Calculated properties

RhCa2 (space group No. 225) by DFT (r2SCAN) => heat capacity at constant volume (50 K) 32.1 J/(mol K), heat capacity at constant volume (100 K) 56.7 J/(mol K), heat capacity at constant volume (200 K) 69.3 J/(mol K), heat capacity at constant volume (298 K) 72.3 J/(mol K), heat capacity at constant volume (600 K) 74.1 J/(mol K), heat capacity at constant volume (1000 K) 74.7 J/(mol K)